Task: estimate the N12 result for MgCN2 (space group I-42d).
Answer: relative energy E_rel (reference: P63/mmc structure) 61.26 meV per atom